Computed values

## tetragonal Sr-Pd-Al compound SrPdAl3 (space group I4mm, tetragonal)
AM05 results
atomic volume: 21 Å³ per atom